Calculated properties

| formula | symmetry | theory | heat of formation [eV atom⁻¹] |
|---|---|---|---|
| Ta2GaC | R-3m | GAM | -0.24 |
| cubic Mo$_6$RuGa | Pm$\bar{3}$ | r²SCAN | -0.03 |
| ilmenite NaBiO$_3$ | R$\bar{3}$ | r²SCAN | -1.28 |
| monoclinic TaVO$_5$ | Cc | r2SCAN+U | -2.76 |
| tetragonal CuMg$_6$MnO$_8$ | P4/mmm | r2SCAN+U | -2.61 |
| trigonal HgMo$_2$Te$_4$ | P$\bar{3}$m1 | r2SCAN+rVV10 | -0.24 |
| MgZrNiRh | F-43m | r²SCAN | -0.54 |
| rhombohedral Co$_2$RhIr$_3$ | R$\bar{3}$m | r²SCAN | 0.05 |